TaMn4Zn (space group F-43m); r²SCAN; G: 88.8 GPa; E-modulus: 215 GPa; ν: 0.21; D$_{calc}$: 9.67 g/cm^3; B: 124 GPa; universal anisotropy: 0.09
beta-Y$_{2}$Si$_{2}$O$_{7}$, Cr-for-Si substitution, 16.7% Cr doping; PBEsol+DMFT; largest long-lived d-shell local moment in the paramagnetic state: 1.875 Bohr magnetons; largest instantaneous d-electron local moment: 2.232 Bohr magnetons